Calculated properties

CsNaHfO3 in Cmcm, orthorhombic by r²SCAN → vibrational entropy (50 K) 21.6 J/(mol K), vibrational entropy (100 K) 58.2 J/(mol K), vibrational entropy (200 K) 121.2 J/(mol K), vibrational entropy (298 K) 168.0 J/(mol K), vibrational entropy (600 K) 262.2 J/(mol K), vibrational entropy (1000 K) 336.6 J/(mol K)
Pd7Cu in Fm-3m, cubic by PBEsol+DMFT → electronic heat capacity coefficient γ 45.488 mJ/(mol K²)
CaMg8Al4 in I4/mmm, tetragonal by r²SCAN → energy above hull 22 meV/atom, cohesive energy 2.39 eV/atom, states at Fermi level 0.40 per eV per atom, unenhanced Sommerfeld coefficient 12.2 mJ/(mol K²), density 2.03 g/cm³
Sr2ScO4 in I4/mmm, tetragonal by r²SCAN → energy above hull 111 meV/atom, cohesive energy 5.72 eV/atom, states at Fermi level 0.59 per eV per atom, unenhanced Sommerfeld coefficient 9.66 mJ/(mol K²), density 4.49 g/cm³